Computed values

r2SCAN+rVV10 gives AgAuBr₄ (space group C2/c, No. 15) an energy above the ground-state hull of 0.0 meV/atom, a cohesive energy of 2.44 eV/atom, a density ρ of 6.24 g/cm3 and a ΔHf (incl. SOC) of -0.292 eV/atom.

DFT (r2SCAN) predicts that Ba4Pd3NbO12 (space group R-3m) has a density of states at the Fermi level of 0.18 per eV per atom.

hybrid DFT (HSE06) gives LiGaGe₂As₄ (space group I4̄2m, No. 121) a computed minimum direct band gap of 0.56 eV.

r2SCAN with HSE06 band edges predicts that substitutional Li on the Ca site in ekanite (Ca₂ThSi₈O₂₀) (remark: further charges may be stable) has an E_ZPL (electron capture, initial charge 0) of 4.71 eV, a lattice relaxation energy for electron capture by the 0 charge state of 1.62 eV, an average phonon energy for electron capture in charge state 0 of 78 meV, a lower limit on the Huang–Rhys factor for electron capture by a center of charge 0 of 20.6, a classical nonradiative multiphonon (NMP) barrier for electron capture in charge state 0 of 1.48 eV and a peak photon energy emitted if electron capture by the 0 charge state is radiative of 3.10 eV.

HSE06+SOC predicts that electrons in ReTeS (space group F-43m) has a 600 K Seebeck coefficient when doped to 1e+18 carriers per cubic centimeter of -17 μV/K, a 600 K Seebeck coefficient when doped to 1e+19 carriers per cubic centimeter of -386 μV/K, a 600 K Seebeck coefficient when doped to 1e+20 carriers per cubic centimeter of -229 μV/K and a 600 K Seebeck coefficient when doped to 1e+21 carriers per cubic centimeter of -103 μV/K.

DFT (r2SCAN) gives ZrFe4Al8 (space group I4/mmm) an elastic shear modulus of 94.9 GPa, a Young's modulus E of 228 GPa, a negative ratio of transverse to axial strain of 0.20, a density ρ of 4.81 g/cm3, a bulk modulus B of 128 GPa and a universal elastic anisotropy index of 0.32.

r2SCAN with HSE06 band edges gives the O vacancy in SrWO₄ (strontium tungstate) (space group P4/nbm, No. 125) a full width at half maximum of the emission band at 300 K for hole capture at charge +1 of 0.72 eV.

r2SCAN+rVV10 with HSE06 band edges gives a monoclinic HfZrO₄ (001) [ferroelectric hafnia (100)]/Ca₃SnO (100) junction a barrier height for holes going from the film to the substrate of -5.18 eV and a barrier height for electrons going from the substrate to the film of 0.30 eV.